DFT (r2SCAN) predicts that Hf₁₂C₈Sb₈Te (space group R3m) has a unit cell volume (hexagonal axes) of 1814 Å³ and a number of atoms in the cell of 87.

BLYP gives body-centered cubic Ru a cell volume (2 atoms) of 29.85 Å³.

DFT (r2SCAN) predicts that Al₁₀Fe₂Sr (space group Cmcm) has a unit cell volume of 839.3 Å³ and a number of formula units Z of 4.

MACE-MPA-0 (machine-learned potential) predicts that PbGe4O9 (space group C2) has a unit cell volume (28 atoms) of 371.0 Å³.

PET-OMat-S+D3(BJ) (machine-learned potential) gives Cd2ZnS3 (space group C2) a unit-cell volume of 554.8 Å³, a number of formula units Z of 4 and a volume per atom of 23.11 Å³.

r2SCAN+rVV10 predicts that Zr₄PbC₃Bi (space group P3m1) has a conventional cell volume of 164.2 Å³ and a number of atoms in the cell of 9.

DFT (r2SCAN) gives Fe3NiB2 (space group Fmm2) a volume of the unit cell of 216.0 Å³ and a number of atoms in the cell of 24.

DFT (PBEsol) gives tetragonal TiBaO₃ a unit cell volume (Z = 1) of 64.85 Å³.

DFT (r2SCAN) predicts that Rh₃Nb₂V (space group P4/mmm) has a cell volume V of 89.25 Å³, a number of atoms in the cell of 6 and a volume per atom of 14.88 Å³.

DFT (r2SCAN) predicts that Hg4SSe2Te (space group P-4m2) has a unit cell volume of 241.2 Å³, a number of formula units Z of 1 and a volume per atom of 30.15 Å³.

DFT (r2SCAN) predicts that GaZnLi (space group Cmcm) has a volume of the unit cell of 178.8 Å³ and a number of atoms in the cell of 12.

DFT (r2SCAN) predicts that CaPbLu2O5 (space group Cmcm) has a unit cell volume (Z = 4) of 518.8 Å³ and a volume per atom of 14.41 Å³.

DFT (r2SCAN) gives Al₄PbCaO₈ (space group P2₁) a unit-cell volume of 378.3 Å³ and a number of formula units Z of 2.

rev-vdW-DF2 gives Ge₂SnSe₂Te₂ (space group C2/m) a volume of the conventional unit cell (Z = 2) of 382.1 Å³.

PET-OMAD-S (machine-learned potential) predicts that InZnHf₂ (space group P4/mmm) has a unit cell volume of 76.48 Å³, a number of atoms in the cell of 4 and a volume per atom of 19.12 Å³.

PBE+D3(BJ) gives TlAuO₂ (space group R3̄m) a unit cell volume (hexagonal axes, 12 atoms) of 177.1 Å³.

DFT (r2SCAN) predicts that Hf₃Si₅ (space group Cmcm) has a unit-cell volume (Z = 20) of 2613 Å³.

DFT (PBEsol) predicts that Al7P4Sb3 (space group R3m) has a unit-cell volume (hexagonal axes) of 1005 Å³ and a number of atoms in the cell of 42.

hybrid DFT (HSE06) predicts that Ga₃Pt₂Sr (space group P6/mmm) has a conventional cell volume (Z = 1) of 113.1 Å³ and a volume per atom of 18.85 Å³.

DFT (r2SCAN) predicts that AlNiCo₂ (space group P4/mmm) has a cell volume of 45.00 Å³, a number of atoms in the cell of 4 and a volume per atom of 11.25 Å³.

DFT (PBEsol) predicts that In₄Rh₂Mn (space group P4/mmm) has a unit cell volume (Z = 1) of 127.2 Å³.

DFT (r2SCAN) predicts that Ta2W7 (space group P-3m1) has a unit cell volume (Z = 1) of 147.0 Å³ and a volume per atom of 16.33 Å³.

r2SCAN+rVV10 gives AcCdKBr₆ (space group P3̄1c) a volume of the conventional unit cell of 662.0 Å³ and a number of formula units Z of 2.

MACE-MPA-0 (machine-learned potential) gives LaSi₂NbO₈ (space group I4̄m2) a unit cell volume (24 atoms) of 294.0 Å³.

PBE+D3(BJ) predicts that SnReSe₄ (space group P6̄m2) has a cell volume V of 133.6 Å³, a number of formula units Z of 1 and a volume per atom of 22.27 Å³.

DFT (r2SCAN) predicts that AlAgSTe (space group I2₁2₁2₁) (remark: doubtful: two programs disagree under PBEsol) has a conventional cell volume (16 atoms) of 409.5 Å³.

DFT (PBE) predicts that AlNi₂Co (space group R3m) has a cell volume (hexagonal axes) of 139.7 Å³, a number of formula units Z of 3 and a volume per atom of 11.65 Å³.

PET-OMat-S (machine-learned potential) gives Ga₃CuNi₂ (space group P3̄m1) a unit cell volume (6 atoms) of 76.50 Å³.

hybrid DFT (HSE06) predicts that GaPt₂Sc (space group I4̄m2) has a cell volume of 127.8 Å³ and a number of formula units Z of 2.

DFT (r2SCAN) gives ZnHgMgP₂ (space group I4₁/acd) a unit cell volume (160 atoms) of 3405 Å³.

DFT (r2SCAN) gives Ti2AuC (space group P63/mmc) a conventional cell volume of 110.7 Å³ and a number of formula units Z of 2.

DFT (PBEsol) gives TaZrBa₂O₆ (space group Fm3̄m) a volume of the conventional unit cell (40 atoms) of 562.6 Å³.